Computed values

V2Mo [No. 139] by r2SCAN => unit cell volume 83.64 Å³, number of atoms in the cell 6
Hf2ZrGeO8 [I-42m] by SevenNet-0 (machine-learned potential) => unit cell volume 267.6 Å³, number of atoms in the cell 24, volume per atom 11.15 Å³
alpha-boron suboxide by PBE => unit cell volume (hexagonal axes) 310.0 Å³, number of formula units Z 6
SrPt [No. 225] by r2SCAN => conventional cell volume (Z = 4) 228.9 Å³
TiVO4(NO3) [Imm2] by r2SCAN+rVV10 => unit-cell volume (Z = 2) 261.6 Å³
bismuth nickelate (BiNiO3) [No. 161] by revPBE => unit-cell volume (hexagonal axes, Z = 6) 358.1 Å³, volume per atom 11.94 Å³
Hf3Te2Se [No. 155] by PBEsol => cell volume V (hexagonal axes, 18 atoms) 385.6 Å³
CdMgZnS3 [No. 9] by r2SCAN => unit-cell volume (Z = 4) 537.6 Å³
PbHfO4 [No. 13] by r2SCAN => conventional cell volume (Z = 2) 156.0 Å³
Lu4Pd3PtP4 [No. 42] by SevenNet-0 (machine-learned potential) => unit-cell volume 878.0 Å³, number of formula units Z 4
BaLaFe2O6 [No. 225] by MACE-MPA-0 (machine-learned potential) => conventional cell volume 502.5 Å³, number of atoms in the cell 40, volume per atom 12.56 Å³
LaHS2 [No. 11] by HSE06 => conventional cell volume (Z = 2) 179.1 Å³, volume per atom 22.38 Å³
MnMgGe [No. 107] by SCAN+rVV10 => unit-cell volume (6 atoms) 98.06 Å³, volume per atom 16.34 Å³
TiMg2 [No. 191] by LDA => conventional cell volume (Z = 1) 56.68 Å³
Cd4ZnSe5 [No. 44] by PET-MAD-S 1.6 (machine-learned potential) => volume of the conventional unit cell (20 atoms) 550.0 Å³, volume per atom 27.50 Å³
CsRbLi2Te2 [No. 99] by LDA => conventional cell volume 187.1 Å³, number of formula units Z 1
NbVC [No. 156] by PBEsol => unit-cell volume 36.75 Å³, number of atoms in the cell 3, volume per atom 12.25 Å³
Ni2Al [Pnma] by PET-OMat-S (machine-learned potential) => volume of the conventional unit cell 138.0 Å³, number of atoms in the cell 12, volume per atom 11.50 Å³
Ga3AlAs2Sb2 [No. 156] by r2SCAN+SOC => volume of the unit cell 206.2 Å³, number of formula units Z 1, volume per atom 25.77 Å³
marokite (CaMn2O4) by optB86b-vdW => cell volume (Z = 4) 302.4 Å³, volume per atom 10.80 Å³
RbNa2As [R-3m] by SevenNet-0 (machine-learned potential) (remark: doubtful: it relaxed to a cell whose proportions differ from the given one's by over 8%) => unit cell volume (hexagonal axes) 397.4 Å³, number of formula units Z 3
RuPtCuAl [No. 216] by r2SCAN => conventional cell volume 212.8 Å³, number of atoms in the cell 16, volume per atom 13.30 Å³
HfMoN2 [No. 164] by LDA => cell volume (4 atoms) 41.96 Å³
HfVO4 [No. 109] by r2SCAN+U => unit cell volume 269.8 Å³, number of formula units Z 4, volume per atom 11.24 Å³